First-principles data

formula & space group & functional & result \\
\hline
tantalum platinum antimonide Ta6PtSb & Pm-3 & DFT (r2SCAN) & first-neighbor distance r(Ta–Ta) 2.58 Å; shortest Ta–Pt bond length 2.91 Å; shortest Ta–Sb bond length 2.93 Å \\
YGeCl5 & C2/c & r²SCAN+rVV10 & shortest Ge–Cl bond length 2.42 Å; shortest Y–Cl bond length 2.59 Å \\
BiTeSe4 & P2/m & r²SCAN+rVV10 & shortest Te–Se bond length 2.80 Å; shortest Bi–Se bond length 2.88 Å \\
strontium lanthanum titanium oxide SrLa3Ti4O12 & P1 & r²SCAN+U & shortest Ti–O bond length 1.93 Å; shortest La–O bond length 2.42 Å; shortest Sr–O bond length 2.50 Å \\
FePt3 & Cmmm & DFT (r2SCAN) & shortest Fe–Pt bond length 2.74 Å; first-neighbor distance r(Pt–Pt) 2.74 Å \\
CsTiPS5 & P-1 & r²SCAN+rVV10 & shortest P–S bond length 1.98 Å; shortest Ti–S bond length 2.30 Å; shortest Cs–S bond length 3.50 Å \\
intermetallic BaSr6Ca & C2/m & DFT (r2SCAN) & first-neighbor distance r(Sr–Sr) 4.14 Å; shortest Sr–Ca bond length 4.18 Å; first-neighbor distance r(Ba–Ba) 4.31 Å \\
C9H9N3O2S2 & P-1 & r²SCAN+rVV10 & shortest H–N bond length 1.03 Å; shortest C–H bond length 1.08 Å; shortest C–N bond length 1.29 Å; first-neighbor distance r(C–C) 1.39 Å; shortest O–S bond length 1.44 Å; shortest C–S bond length 1.74 Å \\
NiCuAuZn & Pmmm & DFT (r2SCAN) & shortest Cu–Au bond length 2.62 Å; shortest Ni–Zn bond length 2.62 Å \\
sodium thallium tungsten chloride NaTlWCl6 & P-31c & r²SCAN+U+rVV10 & shortest W–Cl bond length 2.40 Å; shortest Na–Cl bond length 2.77 Å; shortest Tl–Cl bond length 3.13 Å \\
LaIrPN & P4/nmm & DFT (r2SCAN) & shortest P–N bond length 1.67 Å; shortest Ir–P bond length 2.37 Å; shortest La–N bond length 2.48 Å \\
Cs2Rb5O2Cl3 & I4/mmm & r²SCAN+rVV10 & shortest Cs–O bond length 2.66 Å; shortest Rb–O bond length 2.69 Å; shortest Rb–Cl bond length 3.45 Å \\
rubidium chromium tin sulfide RbCrSnS4 & Pm & r²SCAN+rVV10 & shortest Cr–S bond length 2.43 Å; shortest Sn–S bond length 2.53 Å; shortest Rb–S bond length 3.28 Å \\
barium lanthanum aluminum oxide BaLaAlO4 & P212121 & DFT (r2SCAN) & shortest Al–O bond length 1.75 Å; shortest La–O bond length 2.39 Å; shortest Ba–O bond length 2.54 Å \\
intermetallic Ir3InGa2 & P4/mmm & DFT (r2SCAN) & shortest Ir–Ga bond length 2.58 Å; shortest Ir–In bond length 2.86 Å \\
barium lanthanum titanium oxide Ba4LaTi5O15 & C2/m & r²SCAN+U & shortest Ti–O bond length 1.98 Å; shortest La–O bond length 2.72 Å; shortest Ba–O bond length 2.78 Å \\
niobium rhenium silicide NbReSi & Ima2 & DFT (r2SCAN) & shortest Re–Si bond length 2.42 Å; shortest Nb–Si bond length 2.62 Å \\
Ta6IrSb & Pm-3 & DFT (r2SCAN) & first-neighbor distance r(Ta–Ta) 2.56 Å; shortest Ta–Ir bond length 2.90 Å; shortest Ta–Sb bond length 2.92 Å \\
LaPd2GeSi & I4mm & DFT (r2SCAN) & shortest Ge–Si bond length 2.47 Å; shortest Pd–Si bond length 2.47 Å; shortest La–Pd bond length 3.28 Å \\
CaY(BO3)2 & R-3 & DFT (r2SCAN) & shortest B–O bond length 1.37 Å; shortest Y–O bond length 2.27 Å; shortest Ca–O bond length 2.37 Å \\
barium platinum antimonide BaPt6Sb4 & I-42m & DFT (r2SCAN) & shortest Pt–Sb bond length 2.58 Å; first-neighbor distance r(Pt–Pt) 2.86 Å; shortest Ba–Sb bond length 3.31 Å \\
chromium fluoride CrF5 & Pbcm & r²SCAN+U+rVV10 & shortest Cr–F bond length 1.69 Å \\
intermetallic Ba2Au3Ga & Pmm2 & DFT (r2SCAN) & shortest Au–Ga bond length 2.60 Å; first-neighbor distance r(Au–Au) 2.85 Å; shortest Ba–Au bond length 3.39 Å \\
Ba3CaCuSi6O17 & Ama2 & r²SCAN+U & shortest Si–O bond length 1.57 Å; shortest Cu–O bond length 1.93 Å; shortest Ca–O bond length 2.39 Å; shortest Ba–O bond length 2.62 Å \\